According to r2SCAN+rVV10, Rh(111) on LaAlO3(10−10) (rhombohedral perovskite structure) has a separation between the metal and substrate slabs of 1.75 Å.

At the r2SCAN+rVV10 level, TiN(001) on LiGaO2(100) (β-NaFeO2 structure) shows a separation between the metal and substrate slabs of 2.10 Å.

At the r2SCAN+rVV10 level, Os (0001) bonded to WO3 (001) (monoclinic tungsten trioxide structure) shows a separation between the metal and substrate slabs of 1.99 Å.

According to r2SCAN+rVV10, Zn (0001) bonded to BP (110) (zinc blende structure) has a separation between the metal and substrate slabs of 2.28 Å.

At the r2SCAN+rVV10 level, NiAl(110) on KTaO3(110) (cubic perovskite structure) shows a separation between the metal and substrate slabs of 1.90 Å.

According to r2SCAN+rVV10, Cr (110) bonded to YPO4 (100) (zircon structure) has a separation between the metal and substrate slabs of 1.78 Å.

At the r2SCAN+rVV10 level, Pt (001) bonded to LaAlO3 (10−14) (rhombohedral perovskite structure) shows a separation between the metal and substrate slabs of 1.61 Å.

At the r2SCAN+rVV10 level, Nb (110) bonded to OsO2 (101) (rutile structure) shows a separation between the metal and substrate slabs of 1.41 Å.

According to r2SCAN+rVV10, Ni(001) on Li3PO4(110) (lithiophosphate structure) has a separation between the metal and substrate slabs of 2.00 Å.

At the r2SCAN+rVV10 level, TiN (001) bonded to LiF (001) (rock salt structure) shows a separation between the metal and substrate slabs of 2.22 Å.

At the r2SCAN+rVV10 level, RuAl (110) bonded to RuB2 (210) (ruthenium diboride structure) shows a separation between the metal and substrate slabs of 1.30 Å.